film of rhombohedral Ga2O3(0001) on cubic Si(111) / r²SCAN+rVV10 / minimum distance across the interface d_min 1.73 Å